DFT results

TaPt5 in C2/m / DFT (r2SCAN) / unit-cell volume 186.2 Å³ / number of atoms in the cell 12